Calculated properties

crystal; space group; method; result
EuGe2P2; P42mc; PBE+U; unit cell volume (20 atoms) 473.4 Å³
antiperovskite MgNi3C; -; vdW-DF2; "unit-cell volume 59.45 Å³; number of formula units Z 1; volume per atom 11.89 Å³"
Hf2CSe; R3m; DFT (PBEsol); "cell volume V (hexagonal axes, 12 atoms) 184.9 Å³; volume per atom 15.41 Å³"
alpha-AgGaO2; R-3m; r2SCAN meta-GGA; volume of the unit cell (hexagonal axes, 12 atoms) 144.2 Å³
Fe3Co2Cu7; P-4m2; MACE-MPA-0 (machine-learned potential); volume of the unit cell (12 atoms) 143.3 Å³
Ge3SnO8; C2/m; MACE-MPA-0+D3(BJ) (machine-learned potential); "unit cell volume 245.4 Å³; number of formula units Z 2"
Cd7ZnS4Te4; R3m; DFT (PBEsol); "volume of the conventional unit cell (hexagonal axes, 48 atoms) 1370 Å³; volume per atom 28.54 Å³"
RhAs4; C2/c; r²SCAN+rVV10; "cell volume V 398.0 Å³; number of atoms in the cell 20; volume per atom 19.90 Å³"
RbNaH2Cl4; I422; r2SCAN meta-GGA; cell volume (16 atoms) 371.8 Å³
Hf2Ti6C5; R-3m; DFT (PBEsol); "conventional cell volume (hexagonal axes) 494.0 Å³; number of atoms in the cell 39; volume per atom 12.67 Å³"
Nb3MoBe2B2; Pmm2; r2SCAN meta-GGA; cell volume V (8 atoms) 94.96 Å³
ScAu2Sb; I4/mmm; DFT (PBEsol); "unit cell volume 154.4 Å³; number of formula units Z 2"